DFT-r2SCAN gives FeCo3 (Fm-3m) a unit cell volume of 178.9 Å³ and a number of atoms in the cell of 16.

PET-OMat-S (machine-learned potential) predicts that Ga1 Sc1 Zr1 (I4mm) has a unit cell volume of 124.4 Å³, a number of atoms in the cell of 6 and a volume per atom of 20.74 Å³.

DFT-PBEsol predicts that MgRh3In2 (Cmmm) has a unit cell volume (Z = 4) of 377.9 Å³.

DFT-r2SCAN predicts that Cu1 Fe1 Ti3 (Fmmm) has a unit cell volume (Z = 8) of 598.3 Å³.

PET-OMAD-S (machine-learned potential) predicts that Ga4 P1 Sb3 (P-43m) has a unit cell volume of 209.3 Å³, a number of formula units Z of 1 and a volume per atom of 26.17 Å³.

optB88-vdW predicts that ordered Ba0.75Sr0.25O (Pm-3m) has a unit cell volume of 165.1 Å³, a number of atoms in the cell of 8 and a volume per atom of 20.64 Å³.

r2SCAN+rVV10 gives Br6 Pb1 Pd1 Rb2 (Fm-3m) a unit cell volume of 1342 Å³ and a number of formula units Z of 4.

DFT-HSE06 predicts that fischesserite Ag3AuSe2 has a unit cell volume of 1029 Å³ and a number of atoms in the cell of 48.